Calculated properties

Within PET-OMat-S (machine-learned potential), Ta2MoN3 in P-62c is found to have a softest optical mode frequency at q = 0 (negative if unstable) of 146.3 cm⁻¹. RbSb in P212121 (temperature: 600, carriers: holes, doping: 19) was studied in DFT-r2SCAN, where its longitudinal elastic modulus (AMSET input) equals 20 GPa. IrPdRh (10-11) in #164 (9.2 Å film) was studied in DFT-PBEsol, where its mean density of states in a window of roughly ±0.2 eV centred on EF equals 1.431 states/eV per atom. Within DFT-r2SCAN, As3PS2Y6 in #12 is found to have a centre of gravity of the occupied P 3p states with respect to the Fermi energy of -3.22 eV, a S 3p orbital occupancy per atom of 4.7 and a centre of gravity of the occupied S 3p states with respect to the Fermi energy of -5.13 eV. Within r2SCAN+rVV10, YMoSbO7 in R-3 is found to have a ρ_calc of 4.72 g/cm3, a decomposition energy (negative if stable) of 87 meV atom⁻¹ and an E_coh of 5.68 eV atom⁻¹. Within MACE-MPA-0 (machine-learned potential), BaPt in #194 is found to have a softest optical mode frequency at q = 0 (negative if unstable) of 41.89 cm⁻¹. Co3IrNb2 in #194 was studied in DFT-r2SCAN, where its magnitude of the Co quadrupole coupling constant equals 22.1 MHz and its highest NQR transition frequency for Co equals 4.72 MHz. AsCaS3 in #148 was studied in rVV10, where its V/N equals 25.0 Å3/atom. Cl6CrIn2Tl in #14 was studied in r2SCAN+U+rVV10, where its volume magnetization μ0M equals 0.13 T. AgBr4Cl2CuRb2 in #139 was studied in r2SCAN+U+rVV10, where its optical dielectric constant (real part, 633 nm) equals 0.33 and its imaginary dielectric function ε2(633 nm) equals 1.9. ordered In0.5Al0.5O in #166 was studied in DFT-r2SCAN, where its reflectance at 450 nm equals 39 %, its reflectance at 550 nm equals 32 %, its reflectance at 633 nm equals 30 % and its reflectance at 650 nm equals 30 %. Cl8Mn3Na2 in #166 (spins up-up-down) was studied in optB86b-vdW+U, where its calculated energy gap equals 4.04 eV.